DFT results

- Zr5Se4 [I4/m]: HISS volume of the unit cell (18 atoms) 393.4 Å³
- orthorhombic AlTi [Pnma]: HSE12s volume of the unit cell 127.0 Å³, number of atoms in the cell 8
- cubic GaMn2Nb [Fm-3m]: DFT-PBEsol volume of the unit cell (Z = 4) 207.1 Å³, volume per atom 12.94 Å³
- Zn2GaO3(NO3) [Cmc21]: r2SCAN+rVV10 volume of the unit cell (80 atoms) 924.0 Å³
- tetragonal Ge3PbSi2 [I-4m2]: DFT-r2SCAN volume of the unit cell (12 atoms) 291.9 Å³
- monoclinic LiN6Na [P2/m]: DFT-PBEsol volume of the unit cell (8 atoms) 99.12 Å³, volume per atom 12.39 Å³
- GaGeVO5 [Pnma]: DFT-r2SCAN volume of the unit cell (32 atoms) 389.4 Å³
- Sb3Te2Se2 [C2/m]: PET-OMAD-S (machine-learned potential) volume of the unit cell (14 atoms) 414.0 Å³
- tetragonal Al4LaY3 [P4/mmm]: DFT-r2SCAN volume of the unit cell (Z = 1) 195.8 Å³
- triclinic F12Os2Ra [P-1]: r2SCAN+rVV10 volume of the unit cell 212.7 Å³, number of formula units Z 1
- cubic Co2Mn [Fd-3m]: DFT-PBEsol volume of the unit cell 281.3 Å³, number of atoms in the cell 24
- triclinic Se4SnTe8Zn11 [P1]: r2SCAN+rVV10 volume of the unit cell (24 atoms) 644.4 Å³
- cubic Al5La3O12 [Ia-3d]: DFT-r2SCAN volume of the unit cell 1907 Å³, number of formula units Z 8
- cubic IrO6Sr3 [Ia-3]: r2SCAN+rVV10 volume of the unit cell (80 atoms) 1252 Å³
- Cs4ZnHgCl8 [Pm]: SevenNet-l3i5 (machine-learned potential) (remark: doubtful: it relaxed to a cell whose proportions differ from the given one's by over 8%) volume of the unit cell 550.0 Å³, number of formula units Z 1
- Ca4N2HBr [R-3m]: rMS-RPBEl volume of the unit cell (hexagonal axes) 460.4 Å³, number of formula units Z 3, volume per atom 19.18 Å³
- hexagonal H3P3Si5 [P63]: DFT-r2SCAN volume of the unit cell 468.8 Å³, number of atoms in the cell 22
- tetragonal BiLiO6Zr2 [P4/mmm]: AM05 volume of the unit cell 136.8 Å³, number of formula units Z 1
- monoclinic AlAs4Ga5P2 [Cm]: DFT-PBEsol volume of the unit cell (Z = 2) 524.1 Å³
- orthorhombic Hf2O8SiSn [Pmmm]: SevenNet-l3i5 (machine-learned potential) volume of the unit cell (12 atoms) 139.5 Å³
- tetragonal Cd3Se4Sn [I-42m]: PET-OMat-S (machine-learned potential) volume of the unit cell 512.8 Å³, number of formula units Z 2
- tetragonal Br2Li5N [P4/mmm]: DFT-PBE volume of the unit cell (8 atoms) 165.8 Å³
- tetragonal CuPt2Zr [I4/mmm]: DFT-PBEsol volume of the unit cell 123.0 Å³, number of atoms in the cell 8
- tetragonal BrClF2KTi [I4/mmm]: SevenNet-0 (machine-learned potential) volume of the unit cell (24 atoms) 543.9 Å³